Calculated properties

r²SCAN run on Mg2Pd2Ga intermetallic (space group Immm, no. 71) finished: bulk modulus B = 93 GPa
r²SCAN run on AlC2Ta3 MAX phase finished: density of states at the Fermi energy including spin-orbit interaction = 0.06 per eV per atom, cohesive energy with SOC = 7.54 eV/atom